DFT results

PuIn2Bi in P4/mmm; r2SCAN+rVV10; energy above the ground-state hull 0.0 meV per atom; cohesive energy per atom 3.34 eV per atom; DOS at EF 0.61 per eV per atom; band-structure Sommerfeld coefficient γ_band 5.76 mJ/(mol K²); density ρ 10.81 g/cm3; SOC-corrected formation energy -0.415 eV per atom
cubic Ir₃InB in Pm3̄m; r2SCAN; energy above the ground-state hull 106 meV per atom; cohesive energy per atom 6.12 eV per atom; DOS at EF 0.44 per eV per atom; band-structure Sommerfeld coefficient γ_band 5.15 mJ/(mol K²); density ρ 16.44 g/cm3; SOC-corrected formation energy -0.089 eV per atom
trigonal LaMgIrO₆ in P312; r2SCAN; energy above the ground-state hull 76 meV per atom; cohesive energy per atom 5.31 eV per atom; DOS at EF 0.42 per eV per atom; band-structure Sommerfeld coefficient γ_band 9.00 mJ/(mol K²); density ρ 6.22 g/cm3; SOC-corrected formation energy -2.009 eV per atom
tetragonal Mg₃Au₂Ge in P4/mmm; r2SCAN; energy above the ground-state hull 78 meV per atom; cohesive energy per atom 3.06 eV per atom; DOS at EF 0.29 per eV per atom; band-structure Sommerfeld coefficient γ_band 4.02 mJ/(mol K²); density ρ 8.31 g/cm3; SOC-corrected formation energy -0.423 eV per atom
monoclinic Ho₂Fe₂Si₂C in C2/m; r2SCAN; energy above the ground-state hull 0.0 meV per atom; DOS at EF 0.34 per eV per atom; band-structure Sommerfeld coefficient γ_band 5.53 mJ/(mol K²); density ρ 7.87 g/cm3; total magnetization excluding 4f moments 0.00 μB per formula unit
CaAu6Zn3 in P1; r2SCAN; energy above the ground-state hull 77 meV per atom; cohesive energy per atom 3.04 eV per atom; DOS at EF 0.37 per eV per atom; band-structure Sommerfeld coefficient γ_band 8.7 mJ/(mol K²); density ρ 12.68 g/cm3; SOC-corrected formation energy -0.344 eV per atom
tetragonal Pd₅GaTe in P4/mmm; r2SCAN; energy above the ground-state hull 21 meV per atom; cohesive energy per atom 4.08 eV per atom; DOS at EF 0.47 per eV per atom; band-structure Sommerfeld coefficient γ_band 7.77 mJ/(mol K²); density ρ 10.32 g/cm3; SOC-corrected formation energy -0.409 eV per atom
orthorhombic BaCaAuZn in Amm2; r2SCAN; energy above the ground-state hull 62 meV per atom; cohesive energy per atom 2.74 eV per atom; DOS at EF 0.67 per eV per atom; band-structure Sommerfeld coefficient γ_band 6.32 mJ/(mol K²); density ρ 5.97 g/cm3; SOC-corrected formation energy -0.499 eV per atom
rhombohedral Ba₂Pt₆AsP in R3̄m; r2SCAN; energy above the ground-state hull 53 meV per atom; cohesive energy per atom 5.24 eV per atom; DOS at EF 0.43 per eV per atom; band-structure Sommerfeld coefficient γ_band 10.1 mJ/(mol K²); density ρ 12.29 g/cm3; SOC-corrected formation energy -0.749 eV per atom
cubic SrPd₄Ge₁₂ in Im3̄; r2SCAN; energy above the ground-state hull 108 meV per atom; cohesive energy per atom 4.01 eV per atom; DOS at EF 0.46 per eV per atom; band-structure Sommerfeld coefficient γ_band 18.4 mJ/(mol K²); density ρ 7.03 g/cm3
tetragonal Ti₄ZnAl₅ in P4/m; r2SCAN; energy above the ground-state hull 7 meV per atom; cohesive energy per atom 4.25 eV per atom; DOS at EF 0.53 per eV per atom; band-structure Sommerfeld coefficient γ_band 12.4 mJ/(mol K²); density ρ 4.13 g/cm3
tetragonal YbB₄ (ytterbium tetraboride) in P4/mbm; r2SCAN; energy above the ground-state hull 0.0 meV per atom; cohesive energy per atom 5.94 eV per atom; DOS at EF 0.47 per eV per atom; band-structure Sommerfeld coefficient γ_band 5.50 mJ/(mol K²); density ρ 7.15 g/cm3; SOC-corrected formation energy -0.598 eV per atom; vs experimental value: density = 7.24 g/cm³ (tetragonal, theoretical (X-ray) density)